Calculated properties

compound; space group; theory; remark; total magnetic moment [μB per formula unit]
Ca13La3O14; P4mm; r2SCAN; the magnetic order is undecided; 0.06
YNiSi₃; Cmmm, #65; r2SCAN; -; 0.00